r2SCAN+U run on Cs₂NpO₂F₄ in #12 finished: average atomic basin volume of cesium from Bader analysis = 34.2 Å^3, average atomic basin volume of neptunium from Bader analysis = 14.4 Å^3, average atomic basin volume of oxygen from Bader analysis = 17.2 Å^3, average atomic basin volume of fluorine from Bader analysis = 16.4 Å^3
r²SCAN run on Mg4Ag3Sn in R-3m finished: average atomic basin volume of magnesium from Bader analysis = 6.5 Å^3, average atomic basin volume of silver from Bader analysis = 30.1 Å^3, average atomic basin volume of tin from Bader analysis = 38.5 Å^3
r²SCAN run on ScAu₃Al in #12 finished: average atomic basin volume of scandium from Bader analysis = 10.2 Å^3, average atomic basin volume of gold from Bader analysis = 22.8 Å^3, average atomic basin volume of aluminum from Bader analysis = 8.8 Å^3
r2SCAN+rVV10 run on (C₂H₅N₄)(NO₃) in #9 finished: average atomic basin volume of carbon from Bader analysis = 8.6 Å^3, average atomic basin volume of hydrogen from Bader analysis = 3.3 Å^3, average atomic basin volume of oxygen from Bader analysis = 15.6 Å^3, average atomic basin volume of nitrogen from Bader analysis = 11.4 Å^3